DFT results

[LAK] wurtzite gallium antimonide: cell volume V (4 atoms) = 123.1 Å³
[r2SCAN] MgCuAlTe3 (space group Cm): cell volume V (12 atoms) = 353.5 Å³